According to DFT-PBEsol, Ga4PN2Sb (space group Pm, #6) (remark: doubtful: it relaxed to a cell whose proportions differ from the given one's by over 8%) has a bulk elastic modulus of 98 GPa.
According to DFT-r2SCAN, Na4Sn3S8 (space group C2/c) has a bulk elastic modulus of 31 GPa.
According to r²SCAN+rVV10, NaIn5Te8 (space group I-4m2, #119) has a bulk elastic modulus of 26 GPa.
At the DFT-r2SCAN level, Mg3BN3 (space group P63/m, #176) shows a bulk elastic modulus of 142 GPa.
At the DFT-r2SCAN level, PKU-5 (Al4B6O15) shows a bulk elastic modulus of 113 GPa.
According to DFT-r2SCAN, La4SnBiON (space group Pmn21, #31) has a bulk elastic modulus of 37 GPa.
At the r²SCAN+rVV10 level, Ca3ZnTe4 (space group P-43m, #215) shows a bulk elastic modulus of 32 GPa.
According to DFT-r2SCAN, SiO2 (space group Cmcm) has a bulk elastic modulus of 126 GPa. In the lab, SiO2 (amorphous) shows a bulk modulus of 38 GPa (293 K).
According to DFT-r2SCAN, TiIrZn2 (space group Pmmn, #59) has a bulk elastic modulus of 167 GPa.
At the r²SCAN+U level, V5W3O20 (space group P-1, #2) shows a bulk elastic modulus of 119 GPa.
At the PBE+D3, under hydrostatic pressure level, TbPO4 (space group I41/amd) shows a bulk elastic modulus of 142 GPa.
At the r²SCAN+rVV10 level, AgSn2TeS3 (space group R-3m, #166) shows a bulk elastic modulus of 49 GPa.
According to DFT-r2SCAN, Cu4BiP10 (space group R3m, #160) has a bulk elastic modulus of 87 GPa.
At the DFT-r2SCAN level, Nb6SnTe (space group Pm-3, #200) shows a bulk elastic modulus of 177 GPa.
At the DFT-r2SCAN level, ZrTiN (space group Pmmn, #59) shows a bulk elastic modulus of 162 GPa.
According to MACE-MPA-0+D3(BJ) (machine-learned potential), BaSr2TeSe2 (space group Cc) has a bulk elastic modulus of 39 GPa.
According to MACE-MPA-0 (machine-learned potential), MgPb3SnTe5 (space group R3m, #160) has a bulk elastic modulus of 39 GPa.
According to DFT-r2SCAN, KH4F5 (space group I41/a) has a bulk elastic modulus of 14 GPa.
At the DFT-r2SCAN level, Sr2Pd3Si (space group R-3m, #166) shows a bulk elastic modulus of 88 GPa.
At the r²SCAN+rVV10 level, BaTe2F10 (space group C2/c, #15) shows a bulk elastic modulus of 35 GPa.
At the DFT-r2SCAN level, HfTiFe2Rh2Al2 (space group P-4m2, #115) shows a bulk elastic modulus of 205 GPa.
According to DFT-r2SCAN, SrCaCuO3 (space group Imm2, #44) has a bulk elastic modulus of 115 GPa.
At the r²SCAN+rVV10 level, HgZnPb2Sb4 (space group I-4, #82) shows a bulk elastic modulus of 43 GPa.
According to DFT-r2SCAN, Sc2MoCr (space group P4mm, #99) has a bulk elastic modulus of 76 GPa.
At the r²SCAN+rVV10 level, C30H28B2N2O4 (space group P-1, #2) shows a bulk elastic modulus of 13 GPa.
According to DFT-r2SCAN, V2WSi2 (space group P4/mbm, #127) has a bulk elastic modulus of 224 GPa.
According to optB88-vdW, rock-salt NaBr (space group Fm-3m, #225) has a bulk elastic modulus of 23 GPa. When NaBr (Fm-3m) is measured, the bulk modulus is 19.9 GPa (NaCl structure, 298 K, adiabatic).
At the DFT-HSE06 level, NbRuPt2 (space group P4/mmm, #123) shows a bulk elastic modulus of 299 GPa.
At the DFT-r2SCAN level, SrCaMg2Ag4 (space group R-3m) shows a bulk elastic modulus of 36 GPa.
At the PET-OMat-S (machine-learned potential) level, MgTlInCl4 (space group Cm, #8) shows a bulk elastic modulus of 9 GPa.
At the DFT-r2SCAN level, Sr2Au4GaSi3 (space group P-4m2, #115) shows a bulk elastic modulus of 91 GPa.
According to DFT-r2SCAN, Sc2MgIr2Sb2 (space group I-42d, #122) has a bulk elastic modulus of 130 GPa.